Calculated properties

Within r2SCAN, the (113) surface of Bi4O4Se3 [Amm2] is found to have a surface energy σ of 0.39 J m-2.
Within HISS, the (010) surface of GaAl2As3 [Pmn21] (12.1 Å film) (remark: doubtful: it includes the strain energy of another functional's geometry) is found to have a surface energy σ of 0.89 J m-2.
The (110) surface plane of AlBi6Y17O36 [P1] was studied in r2SCAN, where its surface energy σ equals 0.96 J m-2.
Within r2SCAN, the (101) surface plane of L10 PtNi (PtNi termination above PtNi) is found to have a surface energy σ of 1.77 J m-2.
Within PBEsol, the (110) surface plane of SnZnCoRh [F-43m] (8.6 Å thin film) is found to have a surface energy σ of 1.43 J m-2.
Within r2SCAN, the (11-1) surface of KCa5Mg5AlSi12O36 [C2] (remark: may be polar) is found to have a surface energy σ of 1.29 J m-2.
The (10-10) surface plane of Bi2BaO6 [P-31m] (half a layer of BaO2 termination above Bi) was studied in r2SCAN, where its surface energy σ equals 0.95 J m-2.
The (100) surface of NaLi3TiTeSe3 [P21] was studied in r2SCAN+rVV10, where its surface energy σ equals 0.28 J m-2.
The (103) surface plane of Sn2Te3 [Pnma] was studied in r2SCAN+rVV10 (remark: perhaps lowered by a distortion), where its surface energy σ equals 0.47 J m-2.
Within r2SCAN+U, the (310) surface plane of MnCa4O5 [I4/m] is found to have a surface energy σ of 0.77 J m-2.
The (010) surface plane of Pd7Ni3 [C2/m] (Pd7Ni3 termination above Pd7Ni3) was studied in r2SCAN, where its surface energy σ equals 1.76 J m-2.
Within HSE06, the (110) surface plane of TlFrCl3 [Fm-3m] (11.7 Å thin film) is found to have a surface energy σ of 0.12 J m-2.
The (101) surface plane of Rh2BaGe2 [I4/mmm] (Ge termination above Rh) was studied in r2SCAN, where its surface energy σ equals 1.27 J m-2.
Within r2SCAN, the (021) surface of Mn5Ir [Cmmm] is found to have a surface energy σ of 1.97 J m-2.
The (11-20) surface of CdAl4As4Se [R3m] was studied in r2SCAN+rVV10, where its surface energy σ equals 0.84 J m-2.
Within r2SCAN, the (001) surface plane of ZnPd6Ta [P4/mmm] is found to have a surface energy σ of 1.52 J m-2.
Within r2SCAN, the (010) surface plane of NbSbO5 [Cc] is found to have a surface energy σ of 0.89 J m-2.
The (310) surface plane of zirconium orthogermanate [I41/amd] was studied in r2SCAN, where its surface energy σ equals 1.17 J m-2.
Within r2SCAN+rVV10, the (001) surface plane of rubidium polyphosphate [Pnma] is found to have a surface energy σ of 0.23 J m-2.
The (011) surface of Hf3Ni7 [P-1] (no spin) was studied in r2SCAN, where its surface energy σ equals 2.33 J m-2.
The (01-18) surface of Mn3Co3Ga2 [R3m] was studied in r2SCAN, where its surface energy σ equals 2.04 J m-2.
The (001) surface plane of Sc5SeS5 [C2/m] (half a layer of S termination above Sc, S and Sc) was studied in r2SCAN, where its surface energy σ equals 0.94 J m-2.
Within HSE06, the (100) surface plane of SnEuF7 [P21] (11.8 Å thin film) (remark: doubtful: it includes the strain energy of another functional's geometry) is found to have a surface energy σ of 0.72 J m-2.
The (102) surface plane of defect chalcopyrite cadmium gallium telluride [I-4] was studied in r2SCAN, where its surface energy σ equals 0.38 J m-2.
Within r2SCAN, the (211) surface plane of Ga3NiCa [Pm-3m] (NSP calculation) (remark: perhaps lowered by a distortion) is found to have a surface energy σ of 0.78 J m-2.
The (100) surface plane of Ir4Ca3Ge13 [Pm-3n] was studied in r2SCAN, where its surface energy σ equals 0.93 J m-2.
The (0001) surface plane of Co4Fe3Si [R-3m] was studied in r2SCAN, where its surface energy σ equals 2.63 J m-2.
Within PBEsol, the (100) surface plane of CoI2O6 [P21] (10.8 Å thin film) is found to have a surface energy σ of 0.58 J m-2.
The (10-10) surface plane of dicalcium germanate [P-3m1] was studied in r2SCAN, where its surface energy σ equals 1.12 J m-2.
The (01-14) surface of Sb3AsSe5S [P3m1] was studied in r2SCAN+rVV10, where its surface energy σ equals 0.32 J m-2.
Within r2SCAN, the (311) surface plane of LaThGe2MoN7 [Cmm2] (remark: may be polar) is found to have a surface energy σ of 1.41 J m-2.
The (001) surface plane of Zr2Sr3O7 [I4/mmm] was studied in r2SCAN, where its surface energy σ equals 0.90 J m-2.